CoAl$_2$ in Fm$\bar{3}$m, cubic | PBEsol+DMFT at 600 K with a fixed double counting | percentage of magnetic-ion-derived states at the poorer edge of the DMFT gap E$_g$, reported as 0 if E$_g$ is zero or set by a wide band 0.00 % | electronic heat capacity coefficient by DMFT 5.4 mJ/(mol K²)
TbCoIn2 in Pmma, double counting: fixed, bands: r2scan, kelvin: 600 | r2SCAN+DMFT at 600 K with a fixed double counting (remark: 4f levels left out) | percentage of magnetic-ion-derived states at the poorer edge of the DMFT gap E$_g$, reported as 0 if E$_g$ is zero or set by a wide band 0.00 % | electronic heat capacity coefficient by DMFT 22.4 mJ/(mol K²)
NiNb$_3$S$_6$ in P6$_3$22, hexagonal | PBEsol+DMFT at 600 K with a fixed double counting | percentage of magnetic-ion-derived states at the poorer edge of the DMFT gap E$_g$, reported as 0 if E$_g$ is zero or set by a wide band 0.00 % | electronic heat capacity coefficient by DMFT 42.5 mJ/(mol K²)
Sr2Ru3O9 in I23, double counting: following, bands: pbesol, kelvin: 600 | PBEsol+DMFT at 600 K | percentage of magnetic-ion-derived states at the poorer edge of the DMFT gap E$_g$, reported as 0 if E$_g$ is zero or set by a wide band 0.00 % | electronic heat capacity coefficient by DMFT 35 mJ/(mol K²)
Ti$_5$Ga$_3$ in I4/mcm, tetragonal | r2SCAN+DMFT at 600 K with a fixed double counting | percentage of magnetic-ion-derived states at the poorer edge of the DMFT gap E$_g$, reported as 0 if E$_g$ is zero or set by a wide band 0.00 % | electronic heat capacity coefficient by DMFT 29.76 mJ/(mol K²)
Co$_6$Si$_2$B in P$\bar{6}$2m, hexagonal | PBEsol+DMFT at 600 K with a fixed double counting | percentage of magnetic-ion-derived states at the poorer edge of the DMFT gap E$_g$, reported as 0 if E$_g$ is zero or set by a wide band 0.00 % | electronic heat capacity coefficient by DMFT 67.5 mJ/(mol K²)
Ti3C2H in P-3m1 | PBEsol+DMFT at 600 K with a fixed double counting | percentage of magnetic-ion-derived states at the poorer edge of the DMFT gap E$_g$, reported as 0 if E$_g$ is zero or set by a wide band 0.00 % | electronic heat capacity coefficient by DMFT 14.16 mJ/(mol K²)
Ti$_2$VIn in Fm$\bar{3}$m, cubic, double counting: fixed, bands: pbesol, kelvin: 600 | PBEsol+DMFT at 600 K with a fixed double counting | percentage of magnetic-ion-derived states at the poorer edge of the DMFT gap E$_g$, reported as 0 if E$_g$ is zero or set by a wide band 0.00 % | electronic heat capacity coefficient by DMFT 33.68 mJ/(mol K²)